According to HSE06, Ba2Cd2Au4ZnAg in C222 has a unit-cell volume of 504.8 Å³ and a number of formula units Z of 2.
At the PET-MAD-S 1.6 (machine-learned potential) level, GaAlAsP in Pm shows a cell volume V of 172.9 Å³ and a number of atoms in the cell of 8.
At the PBE level, Au4InSn in C2 (remark: doubtful: this method may have relaxed the cell to another structure than the given one) shows a volume of the unit cell of 259.8 Å³ and a number of formula units Z of 2.
At the r2SCAN level, Mn2ZnGa2 in C2/m shows a unit-cell volume of 156.1 Å³, a number of formula units Z of 2 and a volume per atom of 15.61 Å³.